formula & symmetry & functional & largest altermagnetic splitting [eV] & mean altermagnetic splitting [eV] & lead of the best altermagnetic order over the best other [meV per magnetic atom] \\
\hline
beta-Sr2CrO4 & - & r2SCAN+U & 0.01 & 0.001 & 0.3 \\
Fe2MoO6 & I41md & r2SCAN+U & 0.44 & 0.107 & 12.1 \\